Simulation summary

We ran r2SCAN meta-GGA on scandium zirconium nitride (Sc3Zr2N4) (R-3m) and found that its volume of the conventional unit cell (hexagonal axes, 27 atoms) is 355.6 Å³.

When LiBaPrTeO6 (F-43m) is calculated with SevenNet-l3i5 (machine-learned potential), the volume of the conventional unit cell is 525.0 Å³ and the number of formula units Z is 4.

When ScAu intermetallic (Pm-3m) is calculated with PET-OMat (a learned potential that was trained on PBE), at its own relaxed structure and not DFT's, the volume of the conventional unit cell (Z = 1) is 39.44 Å³.

When LaBi2O4I (P4/mmm) is calculated with r2SCAN meta-GGA, the volume of the conventional unit cell (8 atoms) is 157.3 Å³ and the volume per atom is 19.66 Å³.

We ran GFN1-xTB (tight binding) on zirconium selenide (Zr5Se8) (R-3m) and found that its volume of the conventional unit cell (hexagonal axes, Z = 3) is 961.6 Å³.

We ran vdW-DF-cx on thorium bismuth telluride (ThBi4Te) (P4/nmm) and found that its volume of the conventional unit cell is 383.2 Å³ and its number of formula units Z is 2.

When Rh3Ni intermetallic (Pm-3m) is calculated with MACE-MPA-0 (machine-learned potential), the volume of the conventional unit cell (4 atoms) is 54.28 Å³.

We ran r2SCAN meta-GGA on gallium aluminum antimonide (GaAlSb2) (P3m1) and found that its volume of the conventional unit cell (4 atoms) is 116.6 Å³.

When lithium tantalum sulfide (LiTaS3) (C2/m) is calculated with r2SCAN meta-GGA, the volume of the conventional unit cell is 814.4 Å³, the number of formula units Z is 8 and the volume per atom is 20.36 Å³.

We ran PET-MAD-S 1.6+D3(BJ) (machine-learned potential) on barium strontium tantalum nitride (Ba5SrTa2N6) (Amm2) and found that its volume of the conventional unit cell is 622.3 Å³ and its number of formula units Z is 2.

When Gd2H2IBr3 (P3m1) is calculated with r²SCAN+rVV10, the volume of the conventional unit cell is 189.4 Å³ and the number of formula units Z is 1.

We ran r2SCAN meta-GGA on sodium barium copper oxide (NaBa2Cu3O6) (Fmmm) and found that its volume of the conventional unit cell (96 atoms) is 1379 Å³.

We ran SG4 on lead tin telluride (PbSn3Te4) (Cmmm) and found that its volume of the conventional unit cell (16 atoms) is 499.8 Å³.

When rock-salt FeO is calculated with DFT (PBEsol), the volume of the conventional unit cell (Z = 4) is 76.28 Å³.

When potassium ruthenium oxide (K2RuO4) (Pnma) is calculated with r2SCAN meta-GGA, the volume of the conventional unit cell is 501.5 Å³ and the number of atoms in the cell is 28.

When RuCu2 intermetallic (I4/mmm) is calculated with SevenNet-0 (machine-learned potential), the volume of the conventional unit cell (Z = 2) is 76.16 Å³ and the volume per atom is 12.69 Å³.

When BaSn5 (P6/mmm) is calculated with HSE06 hybrid DFT, the volume of the conventional unit cell is 180.5 Å³, the number of formula units Z is 1 and the volume per atom is 30.08 Å³.

We ran PET-OMAD-S (machine-learned potential) on Ca2MgNSb (P4/mmm) and found that its volume of the conventional unit cell (5 atoms) is 100.9 Å³.

We ran r2SCAN meta-GGA on titanium iridium silicide (Ti3IrSi4) (Pm) and found that its volume of the conventional unit cell is 114.7 Å³ and its number of formula units Z is 1.

When CuSnBi (F-43m) is calculated with r2SCAN meta-GGA, the volume of the conventional unit cell is 291.6 Å³ and the number of formula units Z is 4.

We ran SevenNet-0 (machine-learned potential) on TiTa2Al4 intermetallic (I4/mmm) and found that its volume of the conventional unit cell is 246.5 Å³ and its number of atoms in the cell is 14.

When Pt3Mg2In (P4/mmm) is calculated with PET-OMat-S (machine-learned potential), the volume of the conventional unit cell is 100.7 Å³, the number of formula units Z is 1 and the volume per atom is 16.78 Å³.

When In8Bi2AsP3 (Pm) is calculated with HSE06 hybrid DFT, the volume of the conventional unit cell is 352.2 Å³ and the number of formula units Z is 1.

When CuTe2Cl (P21/c) is calculated with r²SCAN+rVV10, the volume of the conventional unit cell (Z = 4) is 435.8 Å³.

We ran r²SCAN+rVV10 on strontium neodymium telluride (SrNd2Te4) (P2/m) and found that its volume of the conventional unit cell is 268.7 Å³ and its number of formula units Z is 1.

We ran r²SCAN+D4 on O3N2H6S4 (P1) and found that its volume of the conventional unit cell (15 atoms) is 206.2 Å³.

We ran r2SCAN meta-GGA on two-layer pseudowollastonite (CaSiO3) (C2/c) and found that its volume of the conventional unit cell (Z = 12) is 790.8 Å³.

When neptunium selenide (NpSe) (Fm-3m) is calculated with r2SCAN meta-GGA, the volume of the conventional unit cell (Z = 4) is 200.5 Å³.

When SnSi3C2Ge2 (P3m1) is calculated with rVV10, the volume of the conventional unit cell is 133.6 Å³ and the number of formula units Z is 1.

When NaCu15Zn8Sn8S32 (P-4) is calculated with r²SCANh, the volume of the conventional unit cell (64 atoms) is 1284 Å³.

We ran SevenNet-l3i5 (machine-learned potential) on tetragonal LaOCl (P4/nmm) and found that its volume of the conventional unit cell is 119.2 Å³, its number of atoms in the cell is 6 and its volume per atom is 19.87 Å³.

When Zr5Sn3 intermetallic (P63/mcm) is calculated with r²SCAN+rVV10, the volume of the conventional unit cell is 361.0 Å³ and the number of formula units Z is 2.